First-principles data

With DFT-r2SCAN, we obtain for VMo2C2 (vanadium molybdenum carbide) (Cmcm) a heat of formation of -0.23 eV/atom.
With DFT-r2SCAN, we obtain for intermetallic HfAu4 (P2_1/m) a heat of formation of -0.43 eV/atom.
Calculations on W3Ag (Cmmm) with SevenNet-0 (machine-learned potential) yield a heat of formation of 0.36 eV/atom.
Calculations on BaSbSe2F (P-1) with r2SCAN+rVV10 yield a heat of formation of -1.94 eV/atom.
With r2SCAN+rVV10, we obtain for LaInI4 (lanthanum indium iodide) (C2/m) a heat of formation of -1.27 eV/atom.
Calculations on Cd3ZnTe4 (cadmium zinc telluride) (I-42m) with r2SCAN+rVV10 yield a heat of formation of -0.52 eV/atom.
With rev-vdW-DF2, we obtain for (NO2)H3F4 (P1) a heat of formation of -1.18 eV/atom.
With DFT-r2SCAN, we obtain for Nb3Co2Si (Fd-3m) a heat of formation of -0.34 eV/atom.
Calculations on NiS2 (nickel sulfide) (P2_1/c) (treated as non-magnetic) with r2SCAN+rVV10 yield a heat of formation of -0.35 eV/atom. In experiments on NiS2 (Pa-3), the formation enthalpy is -131.4 kJ/mol (298 K).
With r2SCAN+rVV10, we obtain for BaAsS3 (P2_1/c) a heat of formation of -1.18 eV/atom.
With DFT-r2SCAN, we obtain for intermetallic CoPdHg8 (Pm-3m) a heat of formation of 0.01 eV/atom.
Calculations on an isolated sheet of HfSSe with rSCAN (remark: doubtful: it includes the strain energy of another functional's geometry) yield a heat of formation of -1.68 eV/atom.
Calculations on BiSb3SeTe5 (Cm) with PBE+D3 yield a heat of formation of -0.19 eV/atom.
With DFT-r2SCAN, we obtain for Cu(NO3)2 (P2_1/c) a heat of formation of -0.34 eV/atom. Measurements on Cu(NO3)2 (phase not stated) find a formation enthalpy of -303 kJ/mol, or -0.349 eV/atom (298 K).
Calculations on NaBa4Nb3S12 (sodium barium niobium sulfide) (P1) with r2SCAN+rVV10 yield a heat of formation of -1.69 eV/atom.
With DFT-r2SCAN, we obtain for Rb7CaLu6F27 (rubidium calcium lutetium fluoride) (Imm2) a heat of formation of -3.86 eV/atom.
Calculations on K2AgCrTe2 (potassium silver chromium telluride) (Pccm) with DFT-r2SCAN yield a heat of formation of -0.68 eV/atom.
With RPBE, we obtain for InGaAlP3 (P3m1) (remark: doubtful: it includes the strain energy of another functional's geometry) a heat of formation of -0.39 eV/atom.
Calculations on MoO3·H2O (P-1) with r2SCAN+rVV10 yield a heat of formation of -1.64 eV/atom. When MoO3·H2O (P-1) is measured, the formation enthalpy is -250 kcal/mol for H2MoO4, or -1.549 eV/atom (white, 298 K).
With DFT-r2SCAN, we obtain for intermetallic Mn6Co13Ga4Al9 (R-3m) a heat of formation of -0.31 eV/atom.
With SevenNet-0 (machine-learned potential), we obtain for L12 LaPd3 (Pm-3m) a heat of formation of -0.79 eV/atom.
With DFT-PBE, we obtain for VTaN2 (vanadium tantalum nitride) (Imm2) a heat of formation of -1.15 eV/atom.
With DFT-r2SCAN, we obtain for NbPt2 (I4/mmm) a heat of formation of -0.75 eV/atom.
Calculations on epsilon-Cu3Sn (Pmmn) with DFT-PBEsol yield a heat of formation of -0.02 eV/atom. In the lab, Cu3Sn (Pmmn) shows a formation enthalpy of -32.8 kJ/mol (orthorhombic Cu3Ti type).